LDA gives scheelite-type NaO4I (ε_biax = +1.5% in the (001) plane) (remark: doubtful) a hole eff. mass (directional harmonic avg.) of 4.662 m₀.